| formula | space group | functional | result |
|---|---|---|---|
| orthorhombic GdMnO3 | - | r2SCAN+U | volume of the unit cell (Z = 4) 233.2 Å³; volume per atom 11.66 Å³ |
| VNb2 | I4/mmm | HISS | unit cell volume (6 atoms) 97.93 Å³ |
| GdNiGe | Pnma | PBE+U | volume of the conventional unit cell 220.2 Å³; number of atoms in the cell 12 |
| AgInTe2 | I-42d | DFT-PBEsol | unit-cell volume 527.9 Å³; number of formula units Z 4 |
| La2PtSi3 | Imm2 | DFT-r2SCAN | unit cell volume (Z = 2) 262.3 Å³; volume per atom 21.86 Å³ |
| Ca3SiN3 | R-3 | DFT-r2SCAN | unit cell volume (hexagonal axes, 42 atoms) 648.0 Å³ |
| CuZnI3Br | P1 | rVV10 | unit-cell volume 198.8 Å³; number of atoms in the cell 6; volume per atom 33.14 Å³ |
| Mg6NPBi2 | Fm-3m | DFT-r2SCAN | cell volume (Z = 4) 797.4 Å³ |